Calculated properties

Compound, Symmetry, Theory, Imaginary dielectric function ε2 (interband only) at 0.5 eV, Imaginary dielectric function ε2 (interband only) at 0.75 eV, Imaginary dielectric function ε2 (interband only) at 1 eV, Imaginary dielectric function ε2 (interband only) at 1.25 eV, Imaginary dielectric function ε2 (interband only) at 1.5 eV, Imaginary dielectric function ε2 (interband only) at 2 eV
intermetallic Ca3Pd4Ga4, I-43m, DFT-r2SCAN, 71, 70, 47, 34, 24, 7.3